{"compound": "francium vanadium telluride FrVTe2", "space_group": "C2/c, no. 15", "method": "PBEsol", "N(E) within ~0.2 eV of EF [states/eV per atom]": 0.632, "spin polarization near EF [%]": -44.17, "max. atomic spin moment ms [μ_B]": 0.533}
{"compound": "magnesium ruthenium silicide MgRu2Si2", "space_group": "I4/mmm, no. 139", "method": "phonons alone in r2SCAN, at 300 K", "electronic mean free path ℓ at room temperature from r²SCAN, with any spin–orbit coupling correction included [nm]": 23.9, "phonon contribution to the electrical resistivity at room temperature at the r2SCAN level, with any spin-orbit coupling (SOC) correction included [μΩ cm]": 14.47}
{"compound": "lanthanum manganese zinc nitride La2MnZnN", "space_group": "P4/mmm, no. 123", "method": "r2SCAN", "real part of the dielectric function at 633 nm": -3.5, "imaginary part of the dielectric function at 633 nm": 17}
{"compound": "C12H8Br2O", "space_group": "Ccc2, no. 37", "method": "r2SCAN+rVV10", "me* [m₀]": 3.40}